compound	space group	case	method	remark	result
paraelectric hexagonal GaYO3	-	-	r²SCAN	-	density of states effective mass for electrons 0.38 m_0; N_c at 300 K 5.8e+18 cm^-3; ΔE to next CB 1.01 eV; effective mass of a hole (m*_h) 1.4 m_0; m_dh* 2.1 m_0; hole effective density of states (Nv) at 300 K 7.6e+19 cm^-3
Ag2Zn4Al intermetallic	R-3m	-	r²SCAN	-	σ_abs/V for a small spherical nanoparticle in water at λ = 400–700 nm 6.1 μm²/μm³; σ_abs/V for a small spherical nanoparticle in water at λ = 700–1350 nm 1.1 μm²/μm³
Sc2Ni2Zn intermetallic	P4/m	-	r²SCAN	-	rigidity modulus 36 GPa; Young's modulus (Y) 97 GPa
Pt5InBi intermetallic	P4/mmm	-	r²SCAN	-	ε_1 at 633 nm -9.4; imaginary part of the dielectric constant at a wavelength of 633 nm 31
Fe2TeSeS2	Pm	ε_biax = +1% in the (100) plane	MACE-MPA-0 (machine-learned potential)	-	strain energy 1.693 meV per atom; mean in-plane stress (negative in compression) 1.659 GPa
Sc6OsZn5 intermetallic	Cmmm	-	r²SCAN	-	Fermi-level DOS including spin-orbit effects 0.64 per eV per atom; E_coh (SOC) 3.72 eV per atom
Cu3MgV4O14 (copper magnesium vanadium oxide)	P1	-	r²SCAN	-	effective hole mass along a direction 4° from the a axis 14 m_0; hole effective mass m_h* at 3° from the b* axis 21 m_0; m_h* (17° from c*) 27 m_0
OsCs2OCl5	I4mm	-	r2SCAN+rVV10	-	hull distance 37 meV per atom; cohesive energy 3.70 eV per atom; calculated density 4.28 g/cc; ΔE_f with SOC -1.537 eV per atom
ZrLaSbO6	P-31c	-	r²SCAN	-	elastic stiffness constant C11 257 GPa; elastic stiffness constant C12 129 GPa; elastic stiffness constant C13 94.4 GPa; elastic stiffness constant C33 149 GPa; elastic stiffness constant C44 58.1 GPa; elastic stiffness constant C15 19.4 GPa
FeNi4Rh intermetallic	Amm2	-	r²SCAN	-	elastic stiffness constant C11 394 GPa; elastic stiffness constant C12 137 GPa; elastic stiffness constant C13 134 GPa; elastic stiffness constant C22 353 GPa; elastic stiffness constant C23 173 GPa; elastic stiffness constant C33 347 GPa
ErHfN2 (erbium hafnium nitride)	Fd-3m	neutral nitrogen vacancy	r²SCAN	4f moments left out	vacancy-induced change in total magnetic moment 0.00 μB
bixbyite indium(III) oxide	-	pair made of substitutional aluminum on the indium site and substitutional carbon on the oxygen site	HSE06	-	pair binding energy (energy cost of separating the pair) for Al_In× + C_O•• -> (Al_In-C_O)•• 0.87 eV